DFT results

Compound & Symmetry & Case & Method & Remark & Substitution energy [eV] \\
\hline
Co$_2$ZrSi$_2$ & I4/mmm & Sr-on-Zr substitution (Sr$_{Zr}$), substituted fraction x = 1/5 & DFT (PBEsol) & - & 2.23 \\
Ti2MoPd & P4/mmm & Re substituting for Mo, 1 in 8 & HSE06 hybrid DFT & - & -0.96 \\
In$_5$Te$_2$Se$_2$S & R3m & Cl-on-S substitution (Cl$_{S}$), substituted fraction x = 1/4 & DFT (PBEsol) & doubtful & -0.21 \\
laitakarite (Bi4Se3) & R-3m & Lu substituting for Bi (3-fold site), 1 in 16 & optB88-vdW & - & -0.69 \\